compound  symmetry  system  theory  result
AgMgBa  P-6m2, no. 187  -  SG4  resistivity times mean free path, ρλ (in the basal plane) 14.88 10⁻¹⁶ Ω m²; resistivity times mean free path, ρλ (along c) 23.88 10⁻¹⁶ Ω m²
Ru2Cu  I4/mmm  on the lattice of Ru2Pt  PBEsol  resistivity times mean free path, ρλ (in the basal plane) 4.905 10⁻¹⁶ Ω m²; resistivity times mean free path, ρλ (along c) 9.889 10⁻¹⁶ Ω m²
SnCu3Sr2  R-3m, no. 166  -  PBEsol  resistivity times mean free path, ρλ (in the basal plane) 16.64 10⁻¹⁶ Ω m²; resistivity times mean free path, ρλ (along c) 10.91 10⁻¹⁶ Ω m²; Poisson's ratio (Hill average) 0.299; longitudinal speed of sound in a polycrystal 3.806 km/s; transverse speed of sound in a polycrystal 2.037 km/s; elastic Debye temperature 246.4 K
MoVB4  P6/mmm  -  PBEsol  resistivity times mean free path, ρλ (in the basal plane) 7.218 10⁻¹⁶ Ω m²; resistivity times mean free path, ρλ (along c) 5.698 10⁻¹⁶ Ω m²; Poisson's ratio (Hill average) 0.230; longitudinal speed of sound in a polycrystal 9.511 km/s; transverse speed of sound in a polycrystal 5.630 km/s; elastic Debye temperature 923.0 K